Within r2SCAN+rVV10, SbAsTe3 in Pnma, orthorhombic is found to have a volume of the unit cell of 640.0 Å³, a number of atoms in the cell of 20 and a volume per atom of 32.00 Å³.

Cd3SeTe2 in Cc, monoclinic was studied in GGA-PBEsol, where its conventional cell volume equals 768.5 Å³ and its number of formula units Z equals 4.

Sc2In3Ti6S16 in R3m, rhombohedral was studied in r2SCAN meta-GGA, where its conventional cell volume (hexagonal axes, Z = 3) equals 1713 Å³.

Lu2Hf5O13 in P1, triclinic was studied in HSE06 hybrid DFT, where its unit cell volume (20 atoms) equals 233.6 Å³.

CsKAuAs in Ama2 was studied in optB88-vdW, where its conventional cell volume equals 535.6 Å³ and its number of formula units Z equals 4.

Ti6InGa in P-6m2, hexagonal was studied in MS2, where its unit cell volume equals 135.8 Å³, its number of atoms in the cell equals 8 and its volume per atom equals 16.97 Å³.

Sc2Zr2FeRuCo2 in I4mm, tetragonal was studied in AM05, where its conventional cell volume (Z = 2) equals 246.3 Å³.

LiTiPdAl in F-43m was studied in BEEF-vdW, where its unit cell volume (Z = 4) equals 235.1 Å³.

Within GGA-PBEsol, W3Ir in Pm-3n, cubic is found to have a cell volume of 123.1 Å³ and a number of formula units Z of 2.

Within GGA-PBEsol, CsBr2 in I4/mmm, tetragonal is found to have a conventional cell volume (Z = 4) of 515.7 Å³.

Nb5W in Cmmm was studied in HSEsol, where its volume of the conventional unit cell (Z = 2) equals 204.7 Å³ and its volume per atom equals 17.06 Å³.

RbAgF6 in R-3 was studied in HSE06 hybrid DFT, where its volume of the conventional unit cell (hexagonal axes, 24 atoms) equals 402.6 Å³ and its volume per atom equals 16.77 Å³.

HfS2 in Fd-3m, cubic was studied in MACE-MPA-0 (machine-learned potential), where its unit cell volume equals 1121 Å³, its number of atoms in the cell equals 48 and its volume per atom equals 23.35 Å³.

Within SevenNet-0 (machine-learned potential), Ba2AuS2Br in R-3m, rhombohedral is found to have a volume of the unit cell (hexagonal axes) of 684.2 Å³ and a number of atoms in the cell of 18.

BaFe2O4·H2O in Cm was studied in r2SCAN+rVV10, where its cell volume V equals 483.2 Å³ and its number of atoms in the cell equals 40.

Within HSE06 hybrid DFT, V2Mn3CoSi2 in R3m, rhombohedral is found to have a unit-cell volume (hexagonal axes, 24 atoms) of 259.2 Å³.

MgGeP2 in Pna21, orthorhombic was studied in SevenNet-l3i5 (machine-learned potential), where its unit cell volume (Z = 4) equals 362.2 Å³.

MgZn3S3Se in Amm2 was studied in GGA-PBEsol, where its unit cell volume equals 333.0 Å³ and its number of atoms in the cell equals 16.

Within r2SCAN meta-GGA, BaSn4Ta4O15 in Cm, monoclinic is found to have a volume of the conventional unit cell of 750.7 Å³ and a number of formula units Z of 2.

MoW3S8 in Imm2, orthorhombic was studied in PBE+D3(BJ), where its unit cell volume equals 417.1 Å³ and its number of formula units Z equals 2.

Within GGA-PBEsol, B2 MgAg in Pm-3m, cubic is found to have a cell volume of 35.43 Å³ and a number of formula units Z of 1.

Sr2AuO2Br in R-3m, rhombohedral was studied in r2SCAN+rVV10, where its unit cell volume (hexagonal axes) equals 410.2 Å³, its number of atoms in the cell equals 18 and its volume per atom equals 22.79 Å³.

Cu7Ag in P-6m2 was studied in SevenNet-l3i5 (machine-learned potential), where its volume of the unit cell equals 100.7 Å³ and its number of formula units Z equals 1.

Within PET-MAD-S 1.6 (machine-learned potential), Ni4Si3Ge in Pm, monoclinic is found to have a cell volume V of 98.19 Å³ and a number of formula units Z of 1.